{"formula": "Mg2InO4", "sg": "P1", "xc": "r2SCAN meta-GGA", "remark": "the magnetic order is undecided", "net magnetic moment [μB per atom]": 0.05}
{"formula": "CdCu₂GeTeSe₃", "sg": "Cm", "case": "(001) facet, terminated by half a layer of Cu over TeSe, from the bulk band edges", "xc": "HSE06 hybrid DFT", "surface ionization energy [eV]": 4.94}